formula, space group, method, result
AlCu2Ti, P6_3/mmc, PBEsol, volume of the conventional unit cell 109.5 Å³; number of atoms in the cell 8; volume per atom 13.69 Å³
Al4Ni5Cu7, P-43m, EAM (force field), unit cell volume (16 atoms) 207.0 Å³
V5Mo2, I4/mmm, PET-OMAD-S (machine-learned potential), unit cell volume 189.9 Å³; number of formula units Z 2; volume per atom 13.57 Å³
ZrSc3, P4/mmm, PET-OMat-S (machine-learned potential), conventional cell volume 96.54 Å³; number of formula units Z 1
Ti2NaSbO6, P4mm, r²SCAN, unit cell volume 127.7 Å³; number of formula units Z 1
Al2Zn2Pa, I4/mmm, r²SCAN, unit cell volume 181.6 Å³; number of formula units Z 2
Fe2O3 (ferric oxide), R-3c, PBEsol, "unit-cell volume (hexagonal axes, 30 atoms) 252.7 Å³"
MoVPt2Se8, P2/m, rVV10, conventional cell volume 264.2 Å³; number of formula units Z 1
CuIr2Nb, I4/mmm, PBEsol, unit cell volume (8 atoms) 113.9 Å³; volume per atom 14.24 Å³
Al6C3N2, R-3m, HSE06, unit cell volume (hexagonal axes) 368.5 Å³; number of atoms in the cell 33
Sc2GaInN4, Pm, PBEsol, cell volume 109.6 Å³; number of formula units Z 1
Zn4LaLiGe4, P4mm, PBEsol, unit-cell volume (Z = 1) 188.1 Å³
Al4NP2Sb, P-4m2, PBEsol, conventional cell volume 151.5 Å³; number of atoms in the cell 8
CO2, C2, PBEsol, volume of the unit cell (24 atoms) 219.9 Å³; volume per atom 9.164 Å³
rutile niobium dioxide, -, HISS, unit cell volume 69.08 Å³; number of formula units Z 2
LiNa2Sb, P6_3/mmc, HSE06, cell volume V (8 atoms) 205.8 Å³
AgC6O2N2H5S, P2_1/c, r²SCAN+D4, volume of the conventional unit cell 703.1 Å³; number of formula units Z 4
CoTa2O6 (cobalt tantalate), P4_2/mnm, r²SCANh, conventional cell volume 204.7 Å³; number of atoms in the cell 18
ZnRh2Nb, Fm-3m, r²SCAN, volume of the unit cell (Z = 4) 234.2 Å³; volume per atom 14.64 Å³
Ni2CoB, Pnma, r²SCAN, conventional cell volume 147.8 Å³; number of formula units Z 4
Ge5Si2C, P3m1, PBEsol, cell volume (Z = 1) 154.1 Å³
marcasite-type nickel diarsenide, -, PBEsol, unit-cell volume 96.35 Å³; number of atoms in the cell 6
Hf2SSe3, P3m1, rev-vdW-DF2, cell volume V 144.7 Å³; number of formula units Z 1
Ta4PbCd3O14, R-3m, r²SCAN, unit-cell volume (hexagonal axes) 866.6 Å³; number of formula units Z 3; volume per atom 13.13 Å³